ZrCuAg2 (I-4m2) by PET-OMAD-S (machine-learned potential) (remark: without LO-TO splitting) -> highest phonon wavenumber at q = 0 (without LO–TO splitting) 194 cm⁻¹
Rb₃K₂TlCl₆ (#12) by r²SCAN+rVV10 -> average Bader volume of Rb 28.4 Å3, average Bader volume of K 21.8 Å3, average Bader volume of Tl 32.9 Å3, average Bader volume of Cl 38.4 Å3